Compound & Space group & Functional & Result \\
\hline
F2 O1 V1 & P1 & r2SCAN+U & me* (DOS) 9.0 mₑ; conduction-band effective DOS at 300 K 6.7e+20 cm^-3; E(next same-spin CB) − E(lowest CB) 0.05 eV; hole effective mass 6.9 mₑ; mh* (DOS) 8.3 mₑ; effective density of states in the valence band at 300 K 6e+20 cm^-3 \\
C₁₂H₂₄Br₈Fe₃N₂₄ & P3̄ & r2SCAN+rVV10 & me* (DOS) 17 mₑ; conduction-band effective DOS at 300 K 1.8e+21 cm^-3; E(next same-spin CB) − E(lowest CB) 0.00 eV; mh* (DOS) 13 mₑ; effective density of states in the valence band at 300 K 1.2e+21 cm^-3; separation of the two highest valence bands in the VBM spin channel 0.07 eV \\
B2 H2 In2 K2 O18 P4 & P1̄ & r2SCAN meta-GGA & me* (DOS) 0.61 mₑ; conduction-band effective DOS at 300 K 1.2e+19 cm^-3; energy separation to the next conduction band 1.16 eV; hole effective mass 9.4 mₑ; mh* (DOS) 8.8 mₑ; effective density of states in the valence band at 300 K 6.5e+20 cm^-3 \\
C₁₃H₉IN₂O₆ & P1̄ & r2SCAN+rVV10 & me* (DOS) 11 mₑ; conduction-band effective DOS at 300 K 8.8e+20 cm^-3; energy separation to the next conduction band 0.06 eV; hole effective mass 4.6 mₑ; mh* (DOS) 6.9 mₑ; effective density of states in the valence band at 300 K 4.5e+20 cm^-3 \\
Ag2 Ca1 F8 Sn1 & P2/m & r2SCAN meta-GGA & me* (DOS) 0.57 mₑ; conduction-band effective DOS at 300 K 1.1e+19 cm^-3; energy separation to the next conduction band 3.06 eV; hole effective mass 12 mₑ; mh* (DOS) 17 mₑ; effective density of states in the valence band at 300 K 1.8e+21 cm^-3 \\
B2 H1 O9 P2 Rb1 & P2₁/c & r2SCAN meta-GGA & me* (DOS) 0.55 mₑ; conduction-band effective DOS at 300 K 1e+19 cm^-3; energy separation to the next conduction band 0.84 eV; hole effective mass 24 mₑ; mh* (DOS) 19 mₑ; effective density of states in the valence band at 300 K 2e+21 cm^-3 \\
Ni3OF5 & P1 & r2SCAN+U & me* (DOS) 20 mₑ; conduction-band effective DOS at 300 K 2.2e+21 cm^-3; E(next same-spin CB) − E(lowest CB) 0.08 eV; hole effective mass 7.0 mₑ; mh* (DOS) 7.6 mₑ; effective density of states in the valence band at 300 K 5.3e+20 cm^-3 \\
Ac1 B2 O6 Y1 & C2/c & r2SCAN meta-GGA & me* (DOS) 0.49 mₑ; conduction-band effective DOS at 300 K 8.6e+18 cm^-3; energy separation to the next conduction band 0.49 eV; hole effective mass 1.9 mₑ; mh* (DOS) 2.3 mₑ; effective density of states in the valence band at 300 K 9e+19 cm^-3 \\
Fr1 K2 O4 V1 & I4̄2m & r2SCAN+U & me* (DOS) 2.9 mₑ; conduction-band effective DOS at 300 K 1.3e+20 cm^-3; energy separation to the next conduction band 0.03 eV; hole effective mass 4.3 mₑ; mh* (DOS) 6.7 mₑ; effective density of states in the valence band at 300 K 4.4e+20 cm^-3 \\
Br8 Cs3 In3 Pb1 & R3̄m & r2SCAN+rVV10 & me* (DOS) 0.56 mₑ; conduction-band effective DOS at 300 K 1e+19 cm^-3; energy separation to the next conduction band 0.63 eV; hole effective mass 2.3 mₑ; mh* (DOS) 3.8 mₑ; effective density of states in the valence band at 300 K 1.8e+20 cm^-3 \\
K2 O7 Ra1 Ta2 & I4/mmm & r2SCAN meta-GGA & me* (DOS) 1.3 mₑ; conduction-band effective DOS at 300 K 3.7e+19 cm^-3; energy separation to the next conduction band 0.04 eV; hole effective mass 2.2 mₑ; mh* (DOS) 5.0 mₑ; effective density of states in the valence band at 300 K 2.8e+20 cm^-3 \\
Na1 O6 Os1 Yb2 & Pmn2₁ & r2SCAN meta-GGA & me* (DOS) 14 mₑ; conduction-band effective DOS at 300 K 1.4e+21 cm^-3; E(next same-spin CB) − E(lowest CB) 0.00 eV; energy separation to the opposite-spin conduction band minimum 0.70 eV; hole effective mass 4.2 mₑ; mh* (DOS) 4.4 mₑ \\
B1 I3 & P6₃/m & r2SCAN+rVV10 & me* (DOS) 3.0 mₑ; conduction-band effective DOS at 300 K 1.3e+20 cm^-3; energy separation to the next conduction band 0.00 eV; hole effective mass 2.1 mₑ; mh* (DOS) 7.5 mₑ; effective density of states in the valence band at 300 K 5.1e+20 cm^-3 \\
Mn(C3H6O)2(SCN)2 & P-1 & r2SCAN+rVV10 & me* (DOS) 8.0 mₑ; conduction-band effective DOS at 300 K 5.6e+20 cm^-3; E(next same-spin CB) − E(lowest CB) 0.16 eV; hole effective mass 4.4 mₑ; mh* (DOS) 8.1 mₑ; effective density of states in the valence band at 300 K 5.8e+20 cm^-3 \\
Cs1 O12 P4 Pr1 & P2₁ & r2SCAN meta-GGA & me* (DOS) 0.57 mₑ; conduction-band effective DOS at 300 K 1.1e+19 cm^-3; energy separation to the next conduction band 0.61 eV; hole effective mass 20 mₑ; mh* (DOS) 22 mₑ; effective density of states in the valence band at 300 K 2.5e+21 cm^-3 \\
ZnCr2O(PO4)2 & Pnma & r2SCAN+U & me* (DOS) 7.5 mₑ; conduction-band effective DOS at 300 K 5.2e+20 cm^-3; E(next same-spin CB) − E(lowest CB) 0.00 eV; energy separation to the opposite-spin conduction band minimum 0.50 eV; hole effective mass 8.7 mₑ; mh* (DOS) 8.0 mₑ \\
C15H14O4 & P-1 & r2SCAN+rVV10 & me* (DOS) 7.4 mₑ; conduction-band effective DOS at 300 K 5.1e+20 cm^-3; energy separation to the next conduction band 0.06 eV; hole effective mass 35 mₑ; mh* (DOS) 16 mₑ; effective density of states in the valence band at 300 K 1.6e+21 cm^-3 \\
F7 Rb2 Te1 & C2/c & r2SCAN meta-GGA & me* (DOS) 12 mₑ; conduction-band effective DOS at 300 K 1e+21 cm^-3; E(next same-spin CB) − E(lowest CB) 4.24 eV; hole effective mass 14 mₑ; mh* (DOS) 17 mₑ; effective density of states in the valence band at 300 K 1.8e+21 cm^-3 \\
In2 O5 Ra2 & Ima2 & r2SCAN meta-GGA & me* (DOS) 0.23 mₑ; conduction-band effective DOS at 300 K 2.7e+18 cm^-3; energy separation to the next conduction band 2.62 eV; hole effective mass 0.78 mₑ; mh* (DOS) 1.9 mₑ; effective density of states in the valence band at 300 K 6.4e+19 cm^-3 \\
Cr1 Na1 O7 P2 & P2₁/c & r2SCAN+U & me* (DOS) 8.5 mₑ; conduction-band effective DOS at 300 K 6.2e+20 cm^-3; E(next same-spin CB) − E(lowest CB) 0.00 eV; hole effective mass 9.8 mₑ; mh* (DOS) 10 mₑ; effective density of states in the valence band at 300 K 8.4e+20 cm^-3 \\
C14H16N2O3 & P-1 & r2SCAN+rVV10 & me* (DOS) 8.0 mₑ; conduction-band effective DOS at 300 K 5.7e+20 cm^-3; energy separation to the next conduction band 0.06 eV; hole effective mass 4.7 mₑ; mh* (DOS) 5.5 mₑ; effective density of states in the valence band at 300 K 3.2e+20 cm^-3 \\
Ho3 K3 Np1 S8 & R3̄m & r2SCAN+rVV10 & me* (DOS) 7.6 mₑ; conduction-band effective DOS at 300 K 5.2e+20 cm^-3; E(next same-spin CB) − E(lowest CB) 0.04 eV; hole effective mass 9.2 mₑ; mh* (DOS) 6.7 mₑ; effective density of states in the valence band at 300 K 4.3e+20 cm^-3 \\
C17H17ClN2O & P-1 & r2SCAN+rVV10 & me* (DOS) 6.9 mₑ; conduction-band effective DOS at 300 K 4.5e+20 cm^-3; energy separation to the next conduction band 0.00 eV; hole effective mass 12 mₑ; mh* (DOS) 7.5 mₑ; effective density of states in the valence band at 300 K 5.1e+20 cm^-3 \\
KAg2VBr6 & P1 & r2SCAN+U+rVV10 & me* (DOS) 2.5 mₑ; conduction-band effective DOS at 300 K 9.8e+19 cm^-3; E(next same-spin CB) − E(lowest CB) 1.29 eV; energy separation to the opposite-spin conduction band minimum 1.38 eV; hole effective mass 1.5 mₑ; mh* (DOS) 2.6 mₑ \\